Within r²SCAN, Reuss's bound at 300 K, CaO3 (Aea2) is found to have a r2SCAN Reuss-averaged bulk modulus at 300 K of 74.4 GPa.